r2SCAN meta-GGA gives tetragonal Ti2AuGa (space group P4/mmm, no. 123) a net magnetic moment of 0.48 μB/atom.
r2SCAN+U predicts that orthorhombic FeP4O12 (space group Pnma, no. 62) has a net magnetic moment of 0.00 μB/atom.
r2SCANh predicts that Ca23HgSn4O32 (space group Cmmm) has a net magnetic moment of 0.00 μB/atom.
HISS predicts that tetragonal TmBi2O4Br (space group P4/mmm, no. 123) (biaxially strained by -0.75% in the (001) plane) (remark: doubtful: the run may have ended in a false, metastable or unconverged electronic or spin state) has a net magnetic moment of 0.25 μB/atom.
r2SCAN+U gives triclinic Ho13Cr5Sb6O42 (space group P1, no. 1) (remark: 4f moments left out; the magnetic order is undecided) a net magnetic moment of 0.23 μB/atom.
r2SCAN meta-GGA gives orthorhombic MnRhZn4 (space group Immm, no. 71) a net magnetic moment of 0.00 μB/atom.
r2SCAN meta-GGA predicts that trigonal FeIr2 (space group P-3m1, no. 164) has a net magnetic moment of 1.00 μB/atom.
r2SCAN meta-GGA predicts that monoclinic Li5IrO4 (space group C2/m, no. 12) has a net magnetic moment of 0.00 μB/atom.
GGA-PBE gives YbPO4 (space group I41/amd) a net magnetic moment of 0.17 μB/atom.
r2SCAN+rVV10 gives RbPuH2Cl8 (space group P-1) a net magnetic moment of 0.25 μB/atom.
mBEEF predicts that Fe4PtPd (space group F-43m) (spins parallel) has a net magnetic moment of 1.97 μB/atom.
r2SCAN meta-GGA gives monoclinic Li2CuPa2S6 (space group C2/m, no. 12) a net magnetic moment of 0.00 μB/atom.
r2SCAN meta-GGA gives orthorhombic SrNi5P2 (space group Immm, no. 71) a net magnetic moment of 0.05 μB/atom.
r2SCAN meta-GGA gives AcTaO4 (space group Pca21) a net magnetic moment of 0.00 μB/atom.
r2SCAN meta-GGA gives tetragonal PuRhAsH (space group P4/nmm, no. 129) a net magnetic moment of 0.00 μB/atom.
r2SCAN meta-GGA predicts that 1T-ZrS2 (space group P-3m1, no. 164) has a net magnetic moment of 0.00 μB/atom.
EV93 predicts that monoclinic Ti2CrMn2Fe (space group C2/m, no. 12) (remark: doubtful) has a net magnetic moment of 0.51 μB/atom.
HSE06 hybrid DFT gives triclinic Cd2P2O7 (space group P-1, no. 2) a net magnetic moment of 0.00 μB/atom.
r2SCAN meta-GGA gives Co2CuAl (space group P4/mmm) a net magnetic moment of 0.60 μB/atom.
r2SCAN meta-GGA gives RhNi4 (space group I4/mmm) (-2% biaxial strain in the (001) plane) a net magnetic moment of 0.78 μB/atom.
HSE06 hybrid DFT gives Cr2PdTe6 (space group P-31m) (+0.5% uniaxial strain along [11-20]) a net magnetic moment of 0.57 μB/atom.
r2SCAN meta-GGA gives monoclinic TlNbO2F2 (space group Pc, no. 7) a net magnetic moment of 0.00 μB/atom.
r2SCAN meta-GGA gives orthorhombic Fe2NiPt6 (space group Fmmm, no. 69) a net magnetic moment of 1.08 μB/atom.
r2SCAN meta-GGA predicts that monoclinic Tc2O5 (space group C2/c, no. 15) has a net magnetic moment of 0.00 μB/atom.